- NbIrGe (Pnma): DFT-r2SCAN cell volume V 187.0 Å³, number of atoms in the cell 12
- rhombohedral Ba2BiTaO6: PET-OMAD-S (machine-learned potential) volume of the unit cell (hexagonal axes) 467.1 Å³, number of formula units Z 3
- Na2CuAg3Cl6 (C2): PET-OMat-S (machine-learned potential) volume of the unit cell 644.1 Å³, number of atoms in the cell 24, volume per atom 26.84 Å³
- YAu2Sn2 (P4/nmm): HSEsol volume of the conventional unit cell (10 atoms) 227.1 Å³
- Sc2Ru3Ni3C2 (P-4m2): PET-OMat-S (machine-learned potential) unit cell volume 125.6 Å³, number of atoms in the cell 10
- LaVON2 (P1): DFT-r2SCAN volume of the unit cell 241.2 Å³, number of atoms in the cell 20, volume per atom 12.06 Å³
- PtAg2Au5 (Pbam): DFT-r2SCAN cell volume V 273.3 Å³, number of formula units Z 2, volume per atom 17.08 Å³
- rock-salt tantalum carbide: r2SCAN+rVV10 volume of the unit cell (Z = 4) 88.40 Å³
- AgBe2InTe4 (I-42m): r2SCAN+rVV10 unit-cell volume (16 atoms) 440.6 Å³
- CsAgCdP4 (I-4m2): HSEsol unit cell volume 327.0 Å³, number of atoms in the cell 14
- Ba10CuZn4W5O30 (C2/m): DFT-r2SCAN conventional cell volume 1341 Å³, number of atoms in the cell 100, volume per atom 13.41 Å³
- Ga7N6Sb (R3m): DFT-PBEsol unit-cell volume (hexagonal axes, Z = 3) 561.4 Å³